## SnCuO₂ (space group P4mm, tetragonal)
PBE+D3(BJ) results
unit cell volume: 59.95 Å³
number of formula units Z: 1
volume per atom: 14.99 Å³

## LaNb2Ru3 (space group P4/mmm)
r²SCAN results
unit cell volume: 108.0 Å³
number of formula units Z: 1

## Mn₂AlGa (space group P4/mmm, tetragonal)
SevenNet-0 (machine-learned potential) results
unit cell volume: 52.92 Å³
number of atoms in the cell: 4
volume per atom: 13.23 Å³

## LuHf₄N₅ (space group R3̄m, rhombohedral)
r²SCAN results
unit cell volume (hexagonal axes): 355.5 Å³
number of atoms in the cell: 30
volume per atom: 11.85 Å³

## In (space group C2/m)
PBEsol results
unit cell volume (2 atoms): 51.86 Å³
volume per atom: 25.93 Å³

## B4N3P (space group P3m1)
PET-OMat-S (machine-learned potential) results
unit cell volume (8 atoms): 57.50 Å³

## TlAsF₆ (space group R3̄m, rhombohedral)
r²SCAN results
unit cell volume (hexagonal axes, Z = 3): 373.2 Å³

## Sr₄CuAg₃Zn₂ (space group Cm, monoclinic)
MACE-MPA-0 (machine-learned potential) results
unit cell volume (Z = 2): 545.3 Å³
volume per atom: 27.27 Å³

## Mg3WN3 (space group Cmcm)
HSE06 results
unit cell volume: 319.9 Å³
number of atoms in the cell: 28
volume per atom: 11.42 Å³

## PbHgSSe (space group P4/mmm)
MACE-MPA-0 (machine-learned potential) results
unit cell volume (4 atoms): 104.5 Å³
volume per atom: 26.12 Å³

## B1 InN
PBEsol results
unit cell volume: 99.94 Å³
number of formula units Z: 4
volume per atom: 12.49 Å³

## TiMoS₂Se₂ (space group P6̄m2, hexagonal)
PBE+D3(BJ) results
unit cell volume: 113.0 Å³
number of formula units Z: 1
volume per atom: 18.84 Å³

## VMn₆Sn₆ (space group P6/mmm, hexagonal)
PBE results
unit cell volume: 224.5 Å³
number of formula units Z: 1

## K₂Sn₂S₅ (space group C2/c, monoclinic)
r²SCAN results
unit cell volume: 967.0 Å³
number of atoms in the cell: 36

## AgBiO2 (space group R-3m)
PBE+D3(BJ) results
unit cell volume (hexagonal axes): 221.6 Å³
number of atoms in the cell: 12

## TaWSi4 (space group Cmmm)
rev-vdW-DF2 results
unit cell volume: 169.4 Å³
number of formula units Z: 2
volume per atom: 14.12 Å³